DFT results

According to r2SCAN meta-GGA, SrIn2O4 (space group R-3m) (remark: doubtful: it includes the strain energy of another functional's geometry) has an E_form of -2.13 eV/atom.